Simulation summary

When Ge1 Pt1 Te1 (Pmn21) is calculated with r2SCAN, the mean Bader charge (Pt) is -0.67 e, the mean Bader charge (Ge) is 0.59 e and the mean Bader charge (Te) is 0.08 e.
We ran r2SCAN on Co3 Cu1 S8 (R-3) and found that its elastic constant (C11) is 183 GPa, its elastic constant (C12) is 77.8 GPa, its elastic constant (C13) is 62.2 GPa, its elastic constant (C33) is 209 GPa, its elastic constant (C44) is 51.6 GPa and its elastic constant (C14) is -16.6 GPa.
We ran r2SCAN+U shifted to the HSE06 gap on Mg2 Mn1 Nb2 O8 (C2/c) and found that its onset of direct absorption at 1 per μm is 3.85 eV, its theoretical onset above band gap is 0.03 eV, its onset of direct absorption at 10 per μm is 3.94 eV, its direct absorption at 589 nm is 0.00 per μm and its efficiency of an ideal solar cell 0.5 μm thick by direct absorption is 0.2 %.
We ran SCAN on ordered Mg0.5Cd0.25Zn0.25Te (P-4m2) (+3% (110) biaxial strain) and found that its theoretical band gap is 1.67 eV.